First-principles data

CrIr₆Ta (P4/mmm) by MS0 (remark: doubtful: it includes the strain energy of another functional's geometry) -> E_form -0.43 eV atom⁻¹
MoTa₃W₂ (P3m1) by EAM (force field) -> G_Hill 99.95 GPa, Young's modulus (Voigt–Reuss–Hill average) 263.0 GPa, elastic tensor component C11 380.8 GPa, elastic tensor component C12 174.2 GPa, elastic tensor component C13 162.4 GPa, elastic tensor component C33 382.6 GPa
Bi₂RuSc₃Zr₃ (P6̄2m) by DFT-r2SCAN -> number of electrons in occupied 3d states per Sc atom 1.8, band center ε_3d − E_F of occupied Sc states -1.62 eV, number of electrons in occupied 4d states per Zr atom 3.2, band center ε_4d − E_F of occupied Zr states -1.57 eV, number of electrons in occupied 4d states per Ru atom 7.5, band center ε_4d − E_F of occupied Ru states -2.40 eV
BrI₂ (C2) by HSE06+D3 (remark: doubtful: it relaxed to a cell whose proportions differ from the given one's by over 8%) -> computed band gap E_g 2.25 eV
MnS₄Ta (Pmn2₁) by r2SCAN+rVV10 -> Mn 3d partial density of states at the Fermi level per eV per Mn atom 0.26, Ta 5d partial density of states at the Fermi level per eV per Ta atom 0.95, S 3p partial density of states at the Fermi level per eV per S atom 0.13
Mg₂SSe₂Zn (Cmc2₁), lithium atom occupying a zinc lattice site (LiZn) by r2SCAN with HSE06 band edges (remark: further charges may be stable) -> number of unpaired electrons (q = 0) 1, number of unpaired electrons (q = -1) 0.00
AgCuGeHgTe₄ (C2), C2-ordered by PET-OMat-S (machine-learned potential) -> volume 31.8 Å³ per atom
Na₂O₆PtTl₂ (C2/m) by r2SCAN shifted to the HSE06 gap -> index of refraction at 589 nm for light polarized perpendicular to the ab-plane 2.09, a-axis refractive index at 589 nm 2.52, RI at 589 nm (along b) 2.56
SrNi4B (P6/mmm) by DFT-r2SCAN -> ε_2 at 0.5 eV excluding the intraband (Drude) term 67, ε_2 at 0.75 eV excluding the intraband (Drude) term 43, ε_2 at 1 eV excluding the intraband (Drude) term 41, ε_2 at 1.25 eV excluding the intraband (Drude) term 28, ε_2 at 1.5 eV excluding the intraband (Drude) term 24, ε_2 at 2 eV excluding the intraband (Drude) term 19
Mg5PdIn4 (P4/mmm) by DFT-r2SCAN -> bulk resistivity times mean free path along the axis where the product is largest 13.0 ×10⁻¹⁶ Ω m²
Se₀.₃₃Te₀.₂₇As₀.₂Ge₀.₂ glass by r2SCAN+rVV10 (remark: a learned potential made the glass) -> optical dielectric constant 10.0, ε(0) 15.2
O₅TaV (Pmc2₁), +1.5% equibiaxial strain in (001) by DFT (LDA) (remark: doubtful) -> hole conductivity effective mass (directional harmonic mean) 5.592 m₀